HSE06 hybrid DFT gives OsGaP [#41] a calculated smallest direct gap of 0.29 eV.
r2SCAN meta-GGA predicts that Au2B2Se3S [C2] has a distance to the convex hull of 235 meV/atom, a cohesive energy of 3.73 eV atom⁻¹, a mass per unit volume of 7.84 g/cm3 and a spin-orbit-corrected formation energy per atom of 0.001 eV atom⁻¹.
r2SCAN meta-GGA predicts that Sc4CoRh2Zn [#166] has a highest spin moment in any atom-centred sphere of 1.37 μB.
r²SCAN+rVV10 gives a film of Hf(0001) on AlGa3N4(010) [wurtzite (11-20)] (remark: this method failed a lab check: work of separation) a work of separation of 3.15 J/m^2.
r2SCAN meta-GGA gives MgZr2As2 [#127] an absolute value of eQV_zz/h at the zirconium nucleus of 40.7 MHz, a highest pure quadrupole resonance frequency of zirconium of 10.9 MHz, a V_zz at the As nucleus of 5.81 ×10²¹ V/m², an arsenic electric field gradient (EFG) asymmetry parameter of 0.40, an absolute value of eQV_zz/h at the arsenic nucleus of 43.7 MHz and a highest pure quadrupole resonance frequency of arsenic of 22.4 MHz.
r²SCAN+rVV10 shifted to the HSE06 gap gives C16H23N3O5 [P1] a lowest photon energy with direct absorption coefficient α_dir ≥ 1 μm⁻¹ of 3.84 eV, a calculated blueshift of the absorption onset from the bandgap of 0.19 eV, a lowest photon energy with direct absorption coefficient α_dir ≥ 10 μm⁻¹ of 3.84 eV, a coefficient of direct absorption for 589 nm light of 0.00 per μm and a η_max of an ideal 0.5 μm thick solar cell (direct transitions only) of 0.2 %.
r²SCAN shifted to the HSE06 gap+SOC predicts that demicheleite-(Br) (BiSBr) has a calculated blueshift of the absorption onset from the bandgap of 0.14 eV, a lowest photon energy with direct absorption coefficient α_dir ≥ 10 μm⁻¹ of 2.61 eV, a coefficient of direct absorption for 589 nm light of 0.00 per μm and a η_max of an ideal 0.5 μm thick solar cell (direct transitions only) of 17.0 %.
r²SCAN+rVV10 predicts that a film of α-W(110) on LaMg3(111), coincidence cell 3 has a work of separation of 2.80 J/m^2, a shortest interfacial contact distance of 2.74 angstrom and a ΔΦ (W relative to LaMg3) of 1.76 eV.
r²SCAN (on a learned potential's structures, which DFT didn't relax again where its forces were small, with any size correction from that potential's own relaxations) predicts that Sr3In2O6 [Pmc21] has a lowest energy barrier for long-range migration of interstitial Cu of 1.30 eV.
r2SCAN meta-GGA predicts that SrCa2 [#129] has an Im ε_inter at ħω = 0.5 eV of 52, an Im ε_inter at ħω = 0.75 eV of 28, an Im ε_inter at ħω = 1 eV of 20, an Im ε_inter at ħω = 1.25 eV of 12, an Im ε_inter at ħω = 1.5 eV of 8.3 and an Im ε_inter at ħω = 2 eV of 4.5.
r²SCAN+U predicts that Zn2Ni3O8 [#186] has a valence-band hole effective mass within the ab plane of 5.0 m_e and a hole effective mass along the c axis of 4.1 m_e.
r2SCAN meta-GGA predicts that AlB2-type TaB2 has a lightness in the CIE L*a*b* color space of 86, a CIELAB a* of 1, a CIELAB b* (+ yellow, − blue) of 0.00 and a C*_ab of 1.
HSE06 hybrid DFT gives Sr3ZnRhO6 [R-3c] a hole effective mass along the heaviest direction of 4.0 m_e, a valence band DOS mass of 1.7 m_e and a 300 K effective density of valence-band states N_V of 5.5e+19 per cm³.
r2SCAN meta-GGA predicts that MgCo6GaC2 [#225] has a net spin moment of 0.6 Bohr magnetons per atom.
r²SCAN+rVV10 gives Ga2SeS [#164] a vibrational contribution to the free energy at 50 K of 35 meV/atom, a vibrational contribution to the free energy at 100 K of 31 meV/atom, a vibrational contribution to the free energy at 200 K of 13 meV/atom, a vibrational contribution to the free energy at 298 K of -16 meV/atom, a vibrational contribution to the free energy at 600 K of -145 meV/atom and a vibrational contribution to the free energy at 1000 K of -376 meV/atom.
HSE06+SOC predicts that a Si1−xSnx (x = 0.09375)/Si1−xGex (x = 0.5625) heterostructure, (001) orientation, at the in-plane lattice constant of Si0.5Ge0.5 has a calculated band gap E_g of Si0.90625Sn0.09375 of 0.839 eV and a calculated band gap E_g of Si0.4375Ge0.5625 of 0.966 eV.